Calculated properties

Crystal, Symmetry, Theory, Volume of the unit cell [Å³], Number of formula units Z
Sr4NiPdCu2, Pmm2, r2SCAN, 218.6, 1